Simulation summary

According to GLLB-SC, Mg2Hg3SeSTe3 (C222_1) has a directionally averaged hole effective mass (harmonic mean) of 0.253 m0.
According to the study of a defect (r²SCAN, along one configuration coordinate), an antimony substitutional on sulfur (SbS) in Cd5OS4 (I-4m2) has a full width at half height of the defect luminescence band at 300 K of 0.33 eV and a HR factor of the defect of 11.9.
According to r²SCAN with HSE06 band edges, O vacancy in SrGa2Ge2O8 (P21/c) (site 4e at 0.02 0.08 0.31, in the growth that favours it most) (remark: further charges may be stable) has a formation energy (charge +2, Fermi level at VBM) of -3.88 eV, a formation energy (charge +1, Fermi level at VBM) of -0.81 eV and a formation energy (charge 0, Fermi level at VBM) of 0.73 eV.
According to r²SCAN+rVV10, amorphous Sn28Ga27In27Zn18 oxide (remark: a learned potential made the glass; this method failed its lab check; its conductivities tend to be low) has an Allen–Feldman thermal conductivity κAF at 300 K of 0.784 W/(m·K) and a Dth at 300 K of 0.308 mm²/s.
At the r²SCAN+rVV10 level, Ba3MgUS6 (R-3c) (T/K = 300) shows a cubic anharmonicity of the forces at classical thermal amplitudes as a percentage of the harmonic term of 17, a four-phonon percentage of the total scattering rate of heat-carrying phonons of 4 and a 100 × κC/(κP + κC) of 11.
According to r²SCAN+rVV10 with HSE06 band edges, a selenium-on-indium antisite defect (SeIn) in BiInSe3 (R3m) has a ZPL position for hole capture by a center of charge 0 of 0.72 eV, a lattice reorganization energy λ (h⁺ capture, initial q = 0) of 0.48 eV, a mean phonon energy ħω for hole capture at q = 0 of 12 meV, a lower limit of the Huang-Rhys parameter for hole capture at q = 0 of 39.5 and a ΔEb (classical, nonradiative hole capture, q = 0) of 0.03 eV.
At the r2SCAN meta-GGA level, Ca2Ni4Ge3P (P-4m2) shows a L* of 77, a CIELAB red-green coordinate a* of 0.00, a color parameter b* of 12 and a C* value in CIELAB color space of 12.
According to r²SCAN+rVV10 with HSE06 band edges, the iodine vacancy (VI) in Sr4BiI5 (C2/m) (atomic position 4i: 0.33, 0, 0.65) has an emission FWHM at 300 K for hole capture in charge state 0 of 0.43 eV.
According to HSE06 hybrid DFT, the (001) facet of Ba2VO4 (I4/mmm) (top layer BaO, then VO2, from the bulk band edges) has a surface electron affinity of 0.2 eV.
At the r2SCAN meta-GGA level, ordered TiSi0.25Ge0.75 (Cm) (lattice fixed to that of Sn4SiGe3) shows a ⟨dNN⟩ of 2.568 Å and an average distance from the Ti site to its 4 nearest neighbors of 2.659 Å.
According to r²SCAN and r²SCAN+rVV10, ilmenite-type TlSbO3 has a high-frequency dielectric constant of 4.24, an ε_ion of 6.33, a refr. index of 2.06, a birefringence of 0.055, a below-gap reflectance of 0.120 and an electronic polarisability of 10.7 Å³ per formula unit.
At the HSE06 hybrid DFT level, In3CrCl6 (R-3c) shows a largest sphere-integrated Cr moment magnitude of 2.79 μB.